DFT results

formula & space group & system & method & remark & result \\
\hline
rhombohedral LaAlO3 & R-3c & Hf on Al's site next to a vacancy of La & hybrid DFT (HSE06) & the host may rearrange around Hf_Al–v_La(0) & pairing energy (neutral pair from neutral constituents, positive means attraction) 5.48 eV \\
4H-CSi & - & ($\mathrm{S_{C}}$–$\mathrm{C_{Si}}$) defect complex & DFT (r2SCAN) & C_Si–S_C can rearrange into a lower defect & pairing energy ($\mathrm{C_{Si}}^{0}$ + $\mathrm{S_{C}}^{+}$ ⇌ ($\mathrm{C_{Si}}$–$\mathrm{S_{C}}$)$^{+}$, positive means attraction) 1.89 eV; pairing energy ($\mathrm{C_{Si}}^{0}$ + $\mathrm{S_{C}}^{0}$ ⇌ ($\mathrm{C_{Si}}$–$\mathrm{S_{C}}$)$^{0}$, positive means attraction) 2.27 eV \\
baddeleyite (O$_{2}$Zr) & - & ($\mathrm{H_{i}}$–$\mathrm{Sc_{Zr}}$) defect complex & DFT (r2SCAN) & - & pairing energy ($\mathrm{Sc_{Zr}}^{-}$ + $\mathrm{H_{i}}^{+}$ ⇌ ($\mathrm{Sc_{Zr}}$–$\mathrm{H_{i}}$)$^{0}$, positive means attraction) 0.45 eV; pairing energy ($\mathrm{Sc_{Zr}}^{-}$ + $\mathrm{H_{i}}^{-}$ ⇌ ($\mathrm{Sc_{Zr}}$–$\mathrm{H_{i}}$)$^{2-}$, positive means attraction) -0.10 eV \\
theta-Al$_{2}$O$_{3}$ & - & ($\mathrm{H_{i}}$–$\mathrm{Si_{Al}}$) defect complex & DFT (r2SCAN) & - & pairing energy ($\mathrm{Si_{Al}}^{+}$ + $\mathrm{H_{i}}^{+}$ ⇌ ($\mathrm{Si_{Al}}$–$\mathrm{H_{i}}$)$^{2+}$, positive means attraction) -0.44 eV; pairing energy ($\mathrm{Si_{Al}}^{+}$ + $\mathrm{H_{i}}^{-}$ ⇌ ($\mathrm{Si_{Al}}$–$\mathrm{H_{i}}$)$^{0}$, positive means attraction) 1.06 eV \\
monoclinic HfO$_{2}$ & P2$_{1}$/c & ($\mathrm{V_{O}}$–$\mathrm{Si_{Hf}}$) defect complex & DFT (r2SCAN) & - & pairing energy ($\mathrm{Si_{Hf}}^{0}$ + $\mathrm{V_{O}}^{2+}$ ⇌ ($\mathrm{Si_{Hf}}$–$\mathrm{V_{O}}$)$^{2+}$, positive means attraction) 1.17 eV; pairing energy ($\mathrm{Si_{Hf}}^{0}$ + $\mathrm{V_{O}}^{0}$ ⇌ ($\mathrm{Si_{Hf}}$–$\mathrm{V_{O}}$)$^{0}$, positive means attraction) 0.83 eV; pairing energy ($\mathrm{Si_{Hf}}^{-}$ + $\mathrm{V_{O}}^{0}$ ⇌ ($\mathrm{Si_{Hf}}$–$\mathrm{V_{O}}$)$^{-}$, positive means attraction) 1.02 eV \\
CdTe & - & ($\mathrm{Cl_{Te}}$–$\mathrm{Ag_{Cd}}$) defect complex & hybrid DFT (HSE06) & - & pairing energy (E$_{F}$ at the VBM, positive means attraction) 0.37 eV; pairing energy (E$_{F}$ at midgap, positive means attraction) 0.53 eV; pairing energy (E$_{F}$ at the CBM, positive means attraction) 0.53 eV; pairing energy (neutral pair from neutral constituents, positive means attraction) 1.89 eV \\
zircon-type HfO$_{4}$Si & - & ($\mathrm{V_{O}}$–$\mathrm{V_{Hf}}$) defect complex & DFT (r2SCAN) & v_Hf(-4) may not be converged & pairing energy ($\mathrm{V_{Hf}}^{4-}$ + $\mathrm{V_{O}}^{2+}$ ⇌ ($\mathrm{V_{Hf}}$–$\mathrm{V_{O}}$)$^{2-}$, positive means attraction) 3.78 eV; pairing energy ($\mathrm{V_{Hf}}^{4-}$ + $\mathrm{V_{O}}^{+}$ ⇌ ($\mathrm{V_{Hf}}$–$\mathrm{V_{O}}$)$^{3-}$, positive means attraction) 2.65 eV \\
rutile O$_{2}$Sn & P4$_{2}$/mnm & ($\mathrm{Ta_{Sn}}$–$\mathrm{N_{O}}$) defect complex & hybrid DFT (HSE06) & - & pairing energy ($\mathrm{N_{O}}^{0}$ + $\mathrm{Ta_{Sn}}^{+}$ ⇌ ($\mathrm{N_{O}}$–$\mathrm{Ta_{Sn}}$)$^{+}$, positive means attraction) -0.17 eV; pairing energy ($\mathrm{N_{O}}^{-}$ + $\mathrm{Ta_{Sn}}^{+}$ ⇌ ($\mathrm{N_{O}}$–$\mathrm{Ta_{Sn}}$)$^{0}$, positive means attraction) 0.78 eV \\
AsGa & - & ($\mathrm{As_{Ga}}$–$\mathrm{As_{Ga}}$) defect complex & hybrid DFT (HSE06) & - & pairing energy ($\mathrm{As_{Ga}}^{+}$ + $\mathrm{As_{Ga}}^{2+}$ ⇌ ($\mathrm{As_{Ga}}$–$\mathrm{As_{Ga}}$)$^{3+}$, positive means attraction) -0.39 eV; pairing energy ($\mathrm{As_{Ga}}^{+}$ + $\mathrm{As_{Ga}}^{+}$ ⇌ ($\mathrm{As_{Ga}}$–$\mathrm{As_{Ga}}$)$^{2+}$, positive means attraction) 0.06 eV \\
HfO$_{4}$Zr & Pc & ($\mathrm{Y_{Zr}}$–$\mathrm{Sr_{Hf}}$) defect complex, an ordered alloy & PBE0 & the host may rearrange around Sr_Hf–Y_Zr(+1); the host may rearrange around Sr_Hf(+2) & pairing energy ($\mathrm{Sr_{Hf}}^{2+}$ + $\mathrm{Y_{Zr}}^{-}$ ⇌ ($\mathrm{Sr_{Hf}}$–$\mathrm{Y_{Zr}}$)$^{+}$, positive means attraction) 0.31 eV \\
Si & - & ($\mathrm{Ga_{Si}}$–$\mathrm{As_{Si}}$) defect complex & hybrid DFT (HSE06) & - & pairing energy (E$_{F}$ at the VBM, positive means attraction) 0.74 eV; pairing energy (E$_{F}$ at midgap, positive means attraction) 0.74 eV; pairing energy (E$_{F}$ at the CBM, positive means attraction) 0.74 eV; pairing energy (neutral pair from neutral constituents, positive means attraction) 1.88 eV \\
β-Ga2O3 & C2/m & Cl on O's site next to Fe on Ga's site & DFT (r2SCAN) & - & pairing energy ($\mathrm{Cl_{O}}^{+}$ + $\mathrm{Fe_{Ga}}^{0}$ ⇌ ($\mathrm{Cl_{O}}$–$\mathrm{Fe_{Ga}}$)$^{+}$, positive means attraction) 0.07 eV; pairing energy ($\mathrm{Cl_{O}}^{+}$ + $\mathrm{Fe_{Ga}}^{-}$ ⇌ ($\mathrm{Cl_{O}}$–$\mathrm{Fe_{Ga}}$)$^{0}$, positive means attraction) 0.80 eV \\